{"formula": "RbLaTiO4", "sg": "I4mm", "xc": "MACE-MPA-0 (machine-learned potential)", "unit cell volume [Å³]": 237.6, "number of formula units Z": 2}